Calculated properties

We ran r2SCAN meta-GGA on Lu2MgS4 (Fd-3m) and found that its 1D u_rms(Lu) at 298 K is 0.092 angstrom, its 1D u_rms(Mg) at 298 K is 0.100 angstrom and its 1D u_rms(S) at 298 K is 0.092 angstrom.
When PbPdF4 (I4/mcm) is calculated with r2SCAN meta-GGA, the 1D u_rms(Pb) at 298 K is 0.104 angstrom, the 1D u_rms(Pd) at 298 K is 0.097 angstrom and the 1D u_rms(F) at 298 K is 0.136 angstrom.
We ran r2SCAN meta-GGA on monoclinic CsGdP4O12 (P2_1/c, #14) and found that its 1D u_rms(Cs) at 298 K is 0.131 angstrom, its 1D u_rms(Gd) at 298 K is 0.072 angstrom, its 1D u_rms(P) at 298 K is 0.076 angstrom and its 1D u_rms(O) at 298 K is 0.101 angstrom.
We ran r2SCAN meta-GGA on cubic Na6O(SO4)2 (Fm-3m, #225) and found that its 1D u_rms(Na) at 298 K is 0.119 angstrom, its 1D u_rms(S) at 298 K is 0.089 angstrom and its 1D u_rms(O) at 298 K is 0.119 angstrom.